First-principles data

At the HSE12 level, Pd$_6$BiTe$_2$ (space group I4mm) shows a volume of the conventional unit cell (Z = 2) of 350.9 Å³.
According to HSE, SnPb3Se2Te2 (space group Fmm2) has a volume of the conventional unit cell of 1034 Å³ and a number of atoms in the cell of 32.
According to r2SCAN+rVV10, Cd$_2$SCl$_2$ (space group P-3m1) has a volume of the conventional unit cell (Z = 1) of 113.8 Å³.
At the r2SCAN+rVV10 level, Rb5OI2Br (space group P4/mmm) shows a volume of the conventional unit cell (9 atoms) of 360.8 Å³.
At the TPSS level, NbSi (space group Cmmm) shows a volume of the conventional unit cell of 63.00 Å³ and a number of atoms in the cell of 4.
According to optB88-vdW, rock-salt ZrC (space group Fm-3m) has a volume of the conventional unit cell of 104.6 Å³ and a number of atoms in the cell of 8.
According to r2SCAN+rVV10, Y5Ni2Te2 (space group Cmcm) has a volume of the conventional unit cell of 888.8 Å³ and a number of atoms in the cell of 36.
According to SCAN+rVV10, Fe$_2$P (space group I4/mcm) has a volume of the conventional unit cell (12 atoms) of 129.2 Å³.
According to r2SCAN+U, Y$_3$NiO$_6$ (space group Pbam) has a volume of the conventional unit cell of 273.0 Å³ and a number of atoms in the cell of 20.
At the GGA-PBEsol level, Nb$_6$InSn (space group Pm-3) shows a volume of the conventional unit cell (Z = 1) of 145.3 Å³ and a volume per atom of 18.17 Å³.
According to OFR2, NiTeO (space group P4/nmm) has a volume of the conventional unit cell (Z = 2) of 105.9 Å³.
At the r²SCAN level, Ba3P2O8 (space group R-3m) shows a volume of the conventional unit cell (hexagonal axes, Z = 3) of 574.6 Å³.
According to r²SCAN, SrThO$_3$ (space group R3c) has a volume of the conventional unit cell (hexagonal axes, Z = 6) of 520.5 Å³ and a volume per atom of 17.35 Å³.
According to GGA-PBEsol, In$_2$Bi$_3$Sb (space group P-6m2) has a volume of the conventional unit cell (6 atoms) of 175.4 Å³ and a volume per atom of 29.23 Å³.
According to r²SCAN, Mn$_5$Ge$_3$N$_8$ (space group P222$_1$) has a volume of the conventional unit cell of 370.6 Å³ and a number of formula units Z of 2.
At the optB86b-vdW level, PtCoOSe (space group R3m) shows a volume of the conventional unit cell (hexagonal axes, Z = 3) of 167.0 Å³.